| crystal | space group | theory | result |
|---|---|---|---|
| LaZrP2 | R-3m | r2SCAN | mean Bader charge (La) 1.58 e; mean Bader charge (Zr) 1.83 e; mean Bader charge (P) -1.70 e |
| IrAsSe | Pbca | r2SCAN | mean Bader charge (Ir) -0.05 e; mean Bader charge (As) 0.30 e; mean Bader charge (Se) -0.25 e |
| La$_{2}$RuZn$_{2}$ | C2/m | r2SCAN | mean Bader charge (La) 1.23 e; mean Bader charge (Ru) -1.29 e; mean Bader charge (Zn) -0.59 e |
| Rh4Sn3Te | Pm | r2SCAN | mean Bader charge (Rh) -0.56 e; mean Bader charge (Sn) 0.67 e; mean Bader charge (Te) 0.21 e |